[r2SCAN] Ti4MoCu3 in P4/mmm, #123: ΔHf = -0.10 eV per atom
[AM05] Sc2CuAl in P4/mmm, #123: ΔHf = -0.35 eV per atom
[r2SCAN] Na3BiO4 in P2/c: ΔHf = -1.53 eV per atom [measured: formation enthalpy = -291 kcal/mol (298 K)]
[r2SCAN] Mg2In6Ga in C2/m, #12: ΔHf = -0.04 eV per atom
[r2SCAN] lanthanum tungsten nitride in R3m, #160: ΔHf = -1.20 eV per atom
[r²SCAN+U] SrLaTiO4 in Aem2, #39: ΔHf = -3.42 eV per atom
[r²SCAN+rVV10] Mg3WN4 in Pnma, #62: ΔHf = -1.08 eV per atom
[r2SCAN] CsSm(CO3)2 in C2/c, #15: ΔHf = -2.30 eV per atom
[PBEsol] MgSiCl6 in R-3, #148: ΔHf = -1.32 eV per atom
[r2SCAN] Y5ScRh3Pd3 in Imm2, #44: ΔHf = -0.90 eV per atom
[HSE06] antifluorite rubidium oxide: ΔHf = -0.85 eV per atom [measured: formation enthalpy = -78.9 kcal/mol (marked doubtful in source)]
[r²SCAN+rVV10] Cu3WSe5 in P63/mmc: ΔHf = -0.05 eV per atom
[HSE06] Sc4MoAl3 in I4/mmm, #139 (remark: doubtful: it includes the strain energy of another functional's geometry): ΔHf = -0.42 eV per atom
[r2SCAN] magnesium metagermanate in Pmma, #51: ΔHf = -2.27 eV per atom [measured: MgGeO3 (phase not stated): formation enthalpy = -1208.3 kJ/mol (298 K)]
[r²SCAN+rVV10] CsAs2Te4 in P1, #1: ΔHf = -0.29 eV per atom
[r²SCAN+rVV10] K2Na3SiP3 in Pnma: ΔHf = -0.56 eV per atom
[r²SCAN+U] SrFe2AmO6 in Pmn2_1, #31: ΔHf = -2.43 eV per atom
[r²SCAN+U] Y4Co3RuO14 in R-3m, #166: ΔHf = -2.40 eV per atom
[r²SCAN+rVV10] RbAgSrI4 in P2_1/m, #11: ΔHf = -1.39 eV per atom
[r2SCAN] Pr2BiO2 in I4/mmm, #139: ΔHf = -2.78 eV per atom
[r2SCAN] Ni14ZnSn in P4/mmm: ΔHf = -0.03 eV per atom
[r2SCAN] MgPt4In3 in I4/mmm: ΔHf = -0.61 eV per atom
[MACE-MPA-0 (machine-learned potential)] Ni3In2Bi in P63/mmc: ΔHf = -0.07 eV per atom
[r2SCAN] La2In3Sn3 in Pmmm, #47: ΔHf = -0.60 eV per atom
[r²SCAN+rVV10] nitrosyl fluoride in P2_12_12_1, #19: ΔHf = -0.51 eV per atom
[r²SCAN+rVV10] LiTlYBr5 in C2/c, #15: ΔHf = -1.72 eV per atom
[r2SCAN] GaB4AsP3Sb in P1, #1: ΔHf = -0.18 eV per atom
[LAK] BaSr2SnC in P4/mmm, #123: ΔHf = 0.01 eV per atom
[r2SCAN] In3Sn3Bi in P-1, #2: ΔHf = 0.07 eV per atom
[PBEsol] KHfF5 in Immm, #71 (remark: doubtful: two programs disagree under PBEsol): ΔHf = -3.59 eV per atom
[r2SCAN] Ce4Rh4Si3 in C2/c, #15: ΔHf = -0.99 eV per atom
[r2SCAN] TiPS in Immm, #71: ΔHf = -1.19 eV per atom